Calculated properties

formula & symmetry & method & result \\
\hline
monoclinic SrSnAs & #11 & vdW-DF2 & cell volume (6 atoms) 196.6 Å³ \\
hexagonal Sc$_3$Zr & #194 & PBE & cell volume 192.8 Å³; number of formula units Z 2 \\